When Cs4CaMn3F12 in R-3m, No. 166 is calculated with PBE+U, the unit cell volume (hexagonal axes) is 1138 Å³, the number of atoms in the cell is 60 and the volume per atom is 18.97 Å³.
When Sc2C in P-3m1 is calculated with PET-OMat-S (machine-learned potential), the unit cell volume is 54.22 Å³ and the number of atoms in the cell is 3.
We ran GGA-PBEsol on hexagonal-diamond Ge in P63/mmc, No. 194 and found that its unit cell volume (4 atoms) is 91.08 Å³.
We ran revTPSS on ZrHfO4 in Cmmm and found that its unit cell volume is 153.1 Å³, its number of formula units Z is 2 and its volume per atom is 12.76 Å³.
When chalcocyanite (CuSO4) is calculated with r2SCAN+U, the unit cell volume (24 atoms) is 271.7 Å³.
We ran MACE-MPA-0 (machine-learned potential) on ZnSiSe3 in R3c, No. 161 and found that its unit cell volume (hexagonal axes, 30 atoms) is 639.9 Å³ and its volume per atom is 21.33 Å³.
We ran r²SCAN on hexagonal HfB2 and found that its unit cell volume is 29.57 Å³ and its number of formula units Z is 1.
We ran r2SCAN+rVV10 on TlTaPS5 in C2/m and found that its unit cell volume is 776.6 Å³ and its number of formula units Z is 4.
We ran GGA-PBE on CdHgS2 in P-4m2 and found that its unit cell volume (4 atoms) is 106.7 Å³ and its volume per atom is 26.67 Å³.
We ran r²SCAN on Ir4PdPt3 in I4/mmm and found that its unit cell volume (16 atoms) is 234.6 Å³.
We ran HSE on TaPt5 in Cmmm, No. 65 and found that its unit cell volume is 185.1 Å³ and its number of atoms in the cell is 12.
We ran r2SCAN+U on KMnWF6 in R3, No. 146 and found that its unit cell volume (hexagonal axes, Z = 3) is 430.9 Å³.
We ran r²SCAN on SrPt2AlSn in P21/m and found that its unit cell volume is 216.1 Å³ and its number of formula units Z is 2.
We ran r²SCAN on SnGe2SiO8 in Pmm2, No. 25 and found that its unit cell volume (24 atoms) is 231.8 Å³.
We ran PET-OMat-S (machine-learned potential) on Ru4Pd2Ni2Si7Ge in Cm, No. 8 and found that its unit cell volume is 441.7 Å³ and its number of formula units Z is 2.
When YCu2 in P6/mmm, No. 191 is calculated with GGA-PBE, the unit cell volume is 55.68 Å³ and the number of atoms in the cell is 3.
We ran r²SCAN on Ti6W5Rh in Immm, No. 71 and found that its unit cell volume is 376.6 Å³ and its number of formula units Z is 2.
When In3AlAs4 in Fmm2 is calculated with PET-OMat-S (machine-learned potential), the unit cell volume is 893.9 Å³ and the number of formula units Z is 4.
We ran r²SCAN on YMg2Sn3 in Cmmm, No. 65 and found that its unit cell volume is 290.8 Å³, its number of atoms in the cell is 12 and its volume per atom is 24.23 Å³.
When Co3Pd4Ni in Pmm2 is calculated with PET-OMat-S (machine-learned potential), the unit cell volume is 106.2 Å³ and the number of formula units Z is 1.
When ScIn8Ga16Al7O48 in C2, No. 5 is calculated with r2SCANh, the unit cell volume is 1768 Å³ and the number of formula units Z is 2.
We ran GGA-PBEsol on HfWO5 in Pm and found that its unit cell volume (14 atoms) is 178.2 Å³.
When V5Cu in Cmmm is calculated with HISS, the unit cell volume is 153.5 Å³ and the number of formula units Z is 2.
When zinc-blende GaN is calculated with GGA-PBEsol, the unit cell volume is 90.92 Å³ and the number of atoms in the cell is 8.